{"formula": "HfTi2CN2", "sg": "C2", "xc": "PBEsol", "remark": "doubtful: it relaxed to a cell whose proportions differ from the given one's by over 8%", "unit cell volume [Å³]": 123.4, "number of formula units Z": 2}
{"formula": "V-W-Mn compound V3WMn4", "sg": "Pmmm", "xc": "r2SCAN", "unit cell volume [Å³]": 96.81, "number of formula units Z": 1}
{"formula": "Cu2Ag", "sg": "P63/mmc", "xc": "PBEsol", "unit cell volume (Z = 2) [Å³]": 81.30}
{"formula": "rhenium tin telluride Re2Sn3Te10", "sg": "P-3m1", "xc": "BEEF-vdW", "unit cell volume [Å³]": 462.8, "number of formula units Z": 1}
{"formula": "GaAlInScO6", "sg": "R3", "xc": "MACE-MPA-0 (machine-learned potential)", "unit cell volume (hexagonal axes, Z = 3) [Å³]": 326.5}
{"formula": "Pt3TeSe5", "sg": "P31m", "xc": "PET-MAD-S 1.6 (machine-learned potential)", "remark": "doubtful: it relaxed to a cell whose proportions differ from the given one's by over 8%", "unit cell volume (Z = 1) [Å³]": 209.8, "volume per atom [Å³]": 23.31}
{"formula": "NbSe2F", "sg": "Amm2", "xc": "vdW-DF-cx", "unit cell volume (16 atoms) [Å³]": 430.9}
{"formula": "TiClI3", "sg": "P6_3mc", "xc": "MACE-MPA-0+D3(BJ) (machine-learned potential)", "unit cell volume [Å³]": 407.4, "number of atoms in the cell": 10}
{"formula": "Be2OF2", "sg": "Cmc2_1", "xc": "r2SCAN+rVV10", "unit cell volume (Z = 4) [Å³]": 169.0, "volume per atom [Å³]": 8.450}
{"formula": "Si3O2F6", "sg": "C2/c", "xc": "HSE06", "unit cell volume [Å³]": 755.9, "number of formula units Z": 4}
{"formula": "niobium cobalt silicide Nb4Co4Si7", "sg": "I4/mmm", "xc": "r2SCAN", "unit cell volume (Z = 4) [Å³]": 771.6}
{"formula": "aluminum nitride AlN", "xc": "PET-OMat-S (machine-learned potential)", "unit cell volume [Å³]": 42.53, "number of formula units Z": 2}
{"formula": "titanium niobium platinum boride Ti5Nb4Pt6B18", "sg": "P-3m1", "xc": "r2SCAN", "unit cell volume (Z = 1) [Å³]": 338.6}
{"formula": "tin germanide SnGe", "sg": "R-3m", "xc": "PET-MAD-S 1.6 (machine-learned potential)", "unit cell volume (hexagonal axes) [Å³]": 353.5, "number of formula units Z": 6}
{"formula": "Sc-Pd-In compound ScPd6In2", "sg": "P-62m", "xc": "r2SCAN", "unit cell volume [Å³]": 149.8, "number of formula units Z": 1, "volume per atom [Å³]": 16.64}
{"formula": "aluminum telluride Al2Te5", "sg": "Cmc2_1", "xc": "rVV10", "unit cell volume (28 atoms) [Å³]": 941.8}